crystal & space group & method & distance from Bi to its farthest first-shell neighbor [Å] \\
\hline
orthorhombic Ba$_2$BiTaO$_6$ & Pmm2, No. 25 & GGA-PBEsol & 2.406 \\